{"compound": "CeRe2Si", "space_group": "Cmcm", "method": "PBE", "magnetic moment per atom [Bohr magnetons per atom]": 0.00}
{"compound": "NaInCl2F2", "space_group": "P2/c", "method": "r²SCAN+rVV10", "magnetic moment per atom [Bohr magnetons per atom]": 0.00}
{"compound": "Cs2KMnF6", "space_group": "I4/mmm", "method": "r²SCAN+U", "remark": "the magnetic order is undecided", "magnetic moment per atom [Bohr magnetons per atom]": 0.40}
{"compound": "FeCo9", "space_group": "Amm2", "system": "at 6 gigapascals", "method": "LDA", "magnetic moment per atom [Bohr magnetons per atom]": 1.59}
{"compound": "YIrSi3", "space_group": "I4mm", "method": "r2SCAN", "magnetic moment per atom [Bohr magnetons per atom]": 0.00}
{"compound": "Sc7P3", "space_group": "P63mc", "method": "r2SCAN", "magnetic moment per atom [Bohr magnetons per atom]": 0.11}
{"compound": "La6TlIn", "space_group": "Fm-3m", "method": "r²SCAN+rVV10", "magnetic moment per atom [Bohr magnetons per atom]": 0.23}
{"compound": "CaLa2Si2", "space_group": "P4/mbm", "method": "r²SCAN+rVV10", "magnetic moment per atom [Bohr magnetons per atom]": 0.00}
{"compound": "ordered In0.25Ga0.75N", "space_group": "Pmn21", "method": "r2SCAN", "magnetic moment per atom [Bohr magnetons per atom]": 0.00}
{"compound": "ErFe3(BO3)4", "space_group": "R32", "method": "r²SCAN+U", "remark": "4f moments left out", "magnetic moment per atom [Bohr magnetons per atom]": 0.00}
{"compound": "ThCr2Si2-type PrNi2As2", "method": "r2SCAN", "remark": "4f moments left out", "magnetic moment per atom [Bohr magnetons per atom]": 0.00}
{"compound": "CsTlSn2Te4", "space_group": "I222", "method": "r²SCAN+rVV10", "magnetic moment per atom [Bohr magnetons per atom]": 0.00}